compound & space group & case & method & remark & result \\
\hline
cubic lutetium polonide(110) surface & Fm-3m, #225 & thickness t = 8.7 Å & DFT-HSE06 & - & computed bandgap energy 0.00 eV \\
orthorhombic Y7LaO12(111) surface & I2_12_12_1, #24 & 2 O termination above 4 O, 2 O and 4 O, from the bulk band edges & DFT-r2SCAN & - & E_vac − E_CBM 1.58 eV \\
Ca2MnH6 & Fm-3m & - & DFT-r2SCAN & - & d_NN(Mn–H) 1.65 Å; d_NN(Ca–H) 2.50 Å \\
orthorhombic manganese diphosphide & Pnnm, #58 & - & DFT-r2SCAN & - & V/N 13.6 A^3/atom \\
monoclinic Au5Ta & C2/m, #12 & - & MACE-MPA-0 (machine-learned potential) & doubtful: it relaxed to a cell whose proportions differ from the given one's by over 8% & bulk modulus K 149 GPa \\
tetragonal BiCuSrF & P4/nmm, #129 & - & PET-MAD-S 1.6 (machine-learned potential) & - & softest optical mode frequency at q = 0 (negative if unstable) 46.44 cm⁻¹ \\
monoclinic AgP3O8 & C2/m, #12 & - & DFT-HSE06 & - & V/N 12.7 A^3/atom \\
tetragonal Fe2WCSn & P4/mmm, #123 & - & DFT-HSE06 & - & computed bandgap energy 0.00 eV \\
monoclinic trititanium pentaoxide & P2_1/c, #14 & - & r2SCAN+U & - & energy by which the lowest altermagnetic ordering is favored over its best non-AM competitor -5.9 meV per magnetic atom \\
orthorhombic Rh2IrCoMo2Ta2 & Pmmm, #47 & 2/2 superlattice & DFT-PBEsol & - & formation energy from the elements -0.31 eV per atom \\
monoclinic YDy2SmN4 & P2/m, #10 & - & DFT-r2SCAN & - & effective mass of holes in the b direction 0.46 m0; hole effective mass along [101] 0.47 m0; hole effective mass along [10−1] 0.55 m0 \\
triclinic C4H7NO6P2S2 & P-1, #2 & - & r2SCAN+rVV10 & - & 2p-projected electron count per C site in the occupied bands 2.8; centroid of the occupied C 2p PDOS (E_VBM = 0) -5.22 eV; 1s-projected electron count per H site in the occupied bands 0.5; centroid of the occupied H 1s PDOS (E_VBM = 0) -7.39 eV; 3p-projected electron count per P site in the occupied bands 1.2; centroid of the occupied P 3p PDOS (E_VBM = 0) -5.94 eV \\
triclinic C38H34Br2P2Pd & P-1, #2 & - & r2SCAN+rVV10 & - & n-type DOS effective mass 7.4 m0; effective density of states for electrons at room temperature 5e+20 per cm³; energy separation to the next conduction band 0.83 eV; m_h* 42 m0; density of states effective mass of holes 11 m0; valence band effective density of states N_v at room temperature 8.7e+20 per cm³ \\
Lu6WO12 & R-3 & - & DFT-r2SCAN & - & optical dielectric constant 4.38; lowest Γ-point optical vibrational wavenumber 81 cm⁻¹; frequency of the highest optical mode at the Γ point (LO–TO splitting included) 802 cm⁻¹ \\
monoclinic NdLa2Tl3Te6 & C2/m, #12 & - & r2SCAN+rVV10 shifted to the HSE06 gap & 4f levels left out & computed absorption onset relative to the band gap 1.23 eV; photon energy hν at the 10 per micron onset of direct absorption 2.98 eV; direct optical absorption coefficient α at λ = 589 nm 0.0081 per μm; theoretical maximum power conversion efficiency of a 0.5 μm thick solar cell from direct absorption 5.7 % \\
BaLa2In2O7 & P42/mnm & neutral Ba vacancy, Ba-rich & DFT-r2SCAN & - & formation energy E_f 8.63 eV \\
tetragonal Sr4SbPO & I4mm, #107 & - & r2SCAN and r2SCAN+rVV10 & signs depend on the cell's orientation & electro-optical coefficient r13 1.70 pm/V; electro-optical coefficient r33 -1.21 pm/V; electro-optical coefficient r51 1.08 pm/V \\
hexagonal InZnNd(0001) surface & P6_3/mmc, #194 & - & DFT-r2SCAN & - & surface formation energy 1.12 J/m² \\
triclinic MoCu2Te5 & P1, #1 & - & r2SCAN+rVV10 & - & density 6.82 g cm⁻³; energy relative to the most stable decomposition products 57 meV/atom; E_coh per atom 3.44 eV per atom; density of states at the Fermi level 0.20 per eV per atom \\
hexagonal InHf4C2P & P-6m2, #187 & - & DFT-r2SCAN & - & N(E_F) 0.36 per eV per atom \\
orthorhombic IrYSi2 & Immm, #71 & - & DFT-r2SCAN & - & average atomic basin volume of yttrium from Bader analysis 14.4 Å³; average atomic basin volume of iridium from Bader analysis 24.6 Å³; average atomic basin volume of silicon from Bader analysis 15.9 Å³ \\
orthorhombic NiTlCsF6 & Imma, #74 & - & r2SCAN+U shifted to the HSE06 gap & - & long-wavelength refractive index 1.57; optical dielectric constant 2.46; index of refraction at 589 nm 1.59; birefringence in the long-wavelength limit 0.038; optical anisotropy Δn (589 nm) 0.039; ν_d 28 \\
trigonal SnHf2SSe5 & P3m1, #156 & substitutional Al impurity at the Sn site, 1 of 4 replaced & r2SCAN+rVV10 & doubtful: it includes the strain energy of another functional's geometry & substitutional energy -0.46 eV \\
monoclinic VLiK2Br6 & C2/m, #12 & - & r2SCAN+U+rVV10 & - & energy separation to the next valence band of the same spin 0.01 eV \\